Simulation summary

compound & symmetry & method & result \\
\hline
Sc2ZnAl & P4/mmm & HSEsol & unit cell volume 73.98 Å³; number of formula units Z 1 \\
Au1 Cs2 Cu1 Se2 & #12 & r2SCAN meta-GGA & unit cell volume (12 atoms) 460.2 Å³; volume per atom 38.35 Å³ \\
Al2 Au2 Ni2 Ta1 Zr1 & #156 & PET-OMat-S (machine-learned potential) & unit cell volume (Z = 1) 130.1 Å³ \\
Si8 Ta5 Ti3 & #8 & HSE06 hybrid DFT & unit cell volume (32 atoms) 476.1 Å³ \\
Na2 S2 Zn1 & #72 & DFT (PBEsol) & unit cell volume (Z = 4) 413.0 Å³ \\
Na4LiVCl8 & Cmmm & r2SCAN+U & unit cell volume 670.6 Å³; number of formula units Z 2 \\
Be1 Cu1 Se2 & #122 & DFT (PBEsol) & unit cell volume (Z = 4) 293.1 Å³; volume per atom 18.32 Å³ \\
As2 Cs2 Se9 Sn1 & #4 & r2SCAN+rVV10 & unit cell volume 867.7 Å³; number of atoms in the cell 28 \\
ordered PbCdSe0.5Te1.5 & #47 & DFT-LDA & unit cell volume 224.6 Å³; number of atoms in the cell 8; volume per atom 28.07 Å³ \\
As1 P1 Se3 & #14 & r2SCAN+D4 & unit cell volume 544.4 Å³; number of atoms in the cell 20; volume per atom 27.22 Å³ \\
Nb3 Pt1 Ru4 & #139 & DFT (PBEsol) & unit cell volume 243.8 Å³; number of formula units Z 2 \\
O4 Rb3 Tc1 & #121 & r2SCAN meta-GGA & unit cell volume 336.0 Å³; number of atoms in the cell 16 \\
As1 In3 S6 & #166 & r2SCAN+rVV10 & unit cell volume (hexagonal axes) 687.6 Å³; number of atoms in the cell 30; volume per atom 22.92 Å³ \\
ordered Cd0.5Zn0.5SnAs2 & #82 & r2SCAN meta-GGA & unit cell volume (16 atoms) 428.7 Å³ \\
Lu1 Pt1 Rh1 & #74 & r2SCAN+SOC & unit cell volume 209.8 Å³; number of atoms in the cell 12 \\
Ga1 Pd1 Sn1 & #216 & DFT (PBEsol) & unit cell volume (Z = 4) 236.6 Å³ \\
Ga1 Nb8 & #139 & DFT (PBEsol) & unit cell volume (Z = 2) 310.2 Å³; volume per atom 17.23 Å³ \\
Cu1 Nb2 Sb3 & #115 & DFT (PBEsol) & unit cell volume (Z = 1) 115.9 Å³ \\
Ni6 Pd1 & #166 & MACE-MPA-0 (machine-learned potential) & unit cell volume (hexagonal axes) 245.6 Å³; number of atoms in the cell 21 \\
Ca2 In1 P3 Pt7 & #119 & r2SCAN meta-GGA & unit cell volume (Z = 2) 445.9 Å³ \\
Na1 Nb1 O6 Sr1 V1 & #43 & DFT (PBEsol) & unit cell volume 1850 Å³; number of atoms in the cell 160; volume per atom 11.56 Å³ \\
α-LiGaO2 & - & SevenNet-l3i5 (machine-learned potential) & unit cell volume (hexagonal axes) 110.3 Å³; number of atoms in the cell 12 \\
Co2Ag2In3Al3 & Pm & vdW-DF-C09 & unit cell volume 176.7 Å³; number of atoms in the cell 10; volume per atom 17.67 Å³ \\
ordered SnS0.5Se0.5 & #26 & rev-vdW-DF2 & unit cell volume (8 atoms) 208.0 Å³; volume per atom 26.01 Å³ \\
SrCo2(HAsO4)(AsO4)(OH)·H2O & P21/c & r2SCAN+U & unit cell volume 804.8 Å³; number of atoms in the cell 76 \\
Sb1 Ti7 & #139 & PET-MAD-S 1.6 (machine-learned potential) & unit cell volume (16 atoms) 283.9 Å³ \\
Ba1 Si1 & #74 & N12 & unit cell volume 212.4 Å³; number of formula units Z 4 \\
TaWSi & P3m1 & PET-MAD-S 1.6 (machine-learned potential) & unit cell volume (3 atoms) 49.13 Å³; volume per atom 16.38 Å³ \\
Mg2GaAl & C2/m & r2SCAN meta-GGA & unit cell volume 298.7 Å³; number of atoms in the cell 16 \\
Ir2 Sc3 Zn1 & #65 & r2SCAN meta-GGA & unit cell volume 204.7 Å³; number of atoms in the cell 12 \\
Au2 S1 & #224 & r2SCAN+rVV10 & unit cell volume 144.7 Å³; number of atoms in the cell 6; volume per atom 24.12 Å³ \\
B3 Cs1 Ge1 O7 & #33 & BEEF-vdW & unit cell volume (48 atoms) 704.2 Å³ \\